Calculated properties

Within HISS, tetragonal La4PS7 (space group P-4m2) is found to have a volume of the conventional unit cell (12 atoms) of 268.6 Å³.
Within HSE06, defect-spinel Al2S3 is found to have a volume of the conventional unit cell (80 atoms) of 1483 Å³ and a volume per atom of 18.54 Å³.
Ba2TiSnO6 (space group P4/mmm) was studied in PBE, where its unit cell volume equals 139.1 Å³, its number of formula units Z equals 1 and its volume per atom equals 13.91 Å³.
Within SevenNet-0 (machine-learned potential), trigonal iridium nickel silicide (IrNi2Si6) (space group P-3m1) is found to have a cell volume of 126.9 Å³, a number of formula units Z of 1 and a volume per atom of 14.10 Å³.
orthorhombic La3CSb (space group Cmcm) was studied in r2SCAN, where its conventional cell volume (Z = 4) equals 566.6 Å³.
Within r²SCAN+rVV10, tetragonal Mn-Ga-Bi compound Mn2GaBi3 (space group P-4m2) is found to have a unit cell volume (6 atoms) of 138.1 Å³ and a volume per atom of 23.02 Å³.
Within r²SCAN+rVV10, monoclinic Ta-Ir-Bi compound Ta3Ir3Bi2 (space group P21/m) is found to have a unit cell volume of 1604 Å³ and a number of formula units Z of 10.
Within PBE, orthorhombic samarium iron silicide (Sm3FeSi2) (space group Pnma) is found to have a unit cell volume (24 atoms) of 554.4 Å³.
Within AM05, orthorhombic manganese boride (Mn3B4) (space group Immm) is found to have a cell volume of 107.4 Å³ and a number of formula units Z of 2.
Within r2SCAN, PdIr2S4 (space group Pnma) is found to have a cell volume (Z = 4) of 484.4 Å³.
monoclinic Cu8CrSn3Se4S8 (space group Cm) was studied in r2SCAN, where its cell volume (48 atoms) equals 980.2 Å³.
Within r2SCAN, NbTaMo4 (space group Cmm2) is found to have a conventional cell volume of 195.9 Å³, a number of formula units Z of 2 and a volume per atom of 16.32 Å³.
Within r²SCAN+rVV10, rhombohedral calcium tin fluoride (CaSnF6) (space group R-3) is found to have a cell volume V (hexagonal axes, 24 atoms) of 359.0 Å³.
rhombohedral scandium indium aluminum oxide (ScInAl2O6) (space group R3) was studied in RPBE, where its cell volume (hexagonal axes, Z = 3) equals 314.6 Å³.
orthorhombic Ge2SSe (space group Pmc21) was studied in rev-vdW-DF2, where its cell volume equals 177.6 Å³ and its number of formula units Z equals 2.
Within r2SCAN, TaC (space group P-62m) is found to have a cell volume V of 72.69 Å³, a number of formula units Z of 3 and a volume per atom of 12.12 Å³.
tetragonal Pt-Co compound Pt7Co (space group I4/mmm) was studied in PBEsol (remark: not the ground state), where its cell volume equals 233.4 Å³ and its number of atoms in the cell equals 16.
Within PBEsol, HfMo3N4 (space group C2/m) is found to have a volume of the conventional unit cell of 163.7 Å³, a number of formula units Z of 2 and a volume per atom of 10.23 Å³.
Li2UBr6 (space group P-31c) was studied in r²SCAN+rVV10, where its cell volume equals 511.0 Å³, its number of formula units Z equals 2 and its volume per atom equals 28.39 Å³.
orthorhombic Fe-Ir-Zn compound FeIr3Zn2 (space group Cmmm) was studied in PBEsol, where its volume of the unit cell (Z = 4) equals 318.3 Å³.
Within r2SCAN, WGaAl2 (space group I4/mmm) is found to have a unit cell volume of 119.2 Å³ and a number of atoms in the cell of 8.
Within r2SCAN, trigonal gallium aluminum arsenide (GaAl2As3) (space group P3m1) is found to have a unit cell volume of 137.6 Å³, a number of atoms in the cell of 6 and a volume per atom of 22.93 Å³.
tetragonal Ti-Nb-Cu-Ga compound TiNbCu2Ga4 (space group I4/mmm) was studied in r²SCAN+rVV10, where its unit cell volume equals 229.1 Å³ and its number of formula units Z equals 2.
Within r2SCAN, VInF3 (space group Pm-3m) is found to have a unit cell volume (Z = 1) of 72.79 Å³.